Simulation summary

1. rhombohedral Al1 As1 B1 N1 (space group #160): HSE06+D3(BJ) calculated E_gap 0.98 eV
2. Mn3Zn2Al (space group P-3m1): r2SCAN theoretical density 6.33 g cm⁻³, ΔE vs. competing phases 36 meV/atom, E_coh 2.85 eV per atom, total DOS at the Fermi energy 0.32 per eV per atom
3. tetragonal TiW₂Al intermetallic (space group #123): PBEsol cell volume per atom 15.4 Å³ per atom
4. orthorhombic C1 P1 Pm1 Ru2 (space group #63): r2SCAN (remark: 4f levels left out) calculated E_gap 0.00 eV